First-principles data

r²SCAN+rVV10 predicts that triclinic F₆SbTe₂(101̄) (space group P1̄) has a surface formation energy of 0.18 J/m².

r²SCAN predicts that tetragonal RhAg₃Zn₄ intermetallic (space group P4/mmm) has a Rh 4d orbital occupancy per atom of 8.8, a mean energy of the filled rhodium 4d states measured from the Fermi level of -2.36 eV, an Ag 4d orbital occupancy per atom of 9.9, a mean energy of the filled silver 4d states measured from the Fermi level of -5.44 eV, a Zn 3d orbital occupancy per atom of 10 and a mean energy of the filled zinc 3d states measured from the Fermi level of -7.65 eV.